Computed values

According to rev-vdW-DF2, AgPH₂Se₂ in C2/m has a unit cell volume of 445.0 Å³ and a number of formula units Z of 4.
At the DFT (PBEsol) level, Ag₄SiCS₆ in Pm shows a unit cell volume (Z = 1) of 235.1 Å³.
According to DFT (PBE), WC in P6₃mc has a unit cell volume (4 atoms) of 50.43 Å³.
According to MACE-MPA-0 (machine-learned potential), ZrWN₂ in R3̄m has a cell volume V (hexagonal axes, 12 atoms) of 133.9 Å³ and a volume per atom of 11.16 Å³.
At the r2SCAN meta-GGA level, Fe6Co4AuGa in P4/mmm shows a unit cell volume of 292.6 Å³, a number of formula units Z of 2 and a volume per atom of 12.19 Å³.
At the DFT (PBE) level, ScTi₆W in P6̄m2 shows a unit-cell volume of 141.4 Å³ and a number of atoms in the cell of 8.
According to MACE-MPA-0 (machine-learned potential), VMnP in P4/nmm has a unit cell volume (Z = 2) of 70.66 Å³.
At the GFN1-xTB (tight binding) level, Pt in Fm-3m shows a cell volume V of 69.18 Å³, a number of atoms in the cell of 4 and a volume per atom of 17.29 Å³.
According to r2SCAN meta-GGA, Ba3PdTe2O9 in P-3m1 has a unit cell volume (15 atoms) of 222.0 Å³.
According to r2SCAN meta-GGA, Sr₂Cd(CN)₆ in C2 has a unit cell volume of 586.5 Å³ and a number of formula units Z of 2.
At the SevenNet-0 (machine-learned potential) level, HfTiAuCu in P4mm shows a unit cell volume (4 atoms) of 67.38 Å³ and a volume per atom of 16.85 Å³.
At the SevenNet-0 (machine-learned potential) level, AlNbO₄ in P4̄m2 shows a cell volume V (Z = 1) of 60.31 Å³.
At the revPBE0 level, KAlSi in P63/mmc shows a unit-cell volume (6 atoms) of 173.8 Å³ and a volume per atom of 28.96 Å³.
According to HSE06 hybrid DFT, GaNbF₆ in Fm3̄m has a unit cell volume of 754.4 Å³ and a number of formula units Z of 4.
At the r2SCAN meta-GGA level, Ca3Ni5Ga in C2/c shows a unit-cell volume (Z = 4) of 564.5 Å³.
According to r2SCAN+rVV10, RuO₃ in Ama2 has a volume of the unit cell (16 atoms) of 223.4 Å³.